Computed values

According to DFT (PBE), tetragonal AgRbF3 in #140 has a cell volume V (Z = 4) of 348.3 Å³. According to LAK, orthorhombic Sn2GeSi2 in #44 has a unit cell volume (20 atoms) of 546.6 Å³. According to MACE-MPA-0 (machine-learned potential), tetragonal Ga3Ru2 in #139 has a unit-cell volume of 142.5 Å³ and a number of atoms in the cell of 10. According to DFT (PBE), Ge-II has a cell volume of 79.03 Å³ and a number of atoms in the cell of 4. At the r2SCAN meta-GGA level, Mo4Cr2Al3C3 in C2/c shows a conventional cell volume (48 atoms) of 612.0 Å³. At the r2SCAN meta-GGA level, tetragonal ZnMoTi3 in #107 shows a unit-cell volume of 159.6 Å³ and a number of formula units Z of 2. According to DFT (PBEsol), AgZn2GaS4 in Fmm2 has a unit cell volume of 641.7 Å³ and a number of formula units Z of 4. At the r2SCAN meta-GGA level, tetragonal Cu2ScY in #123 shows a cell volume V (Z = 1) of 75.47 Å³.